Computed values

Formula, Space group, Method, Unit cell volume (16 atoms) [Å³]
Ga3AlN2Sb2, Cmm2, PET-OMAD-S (machine-learned potential), 293.9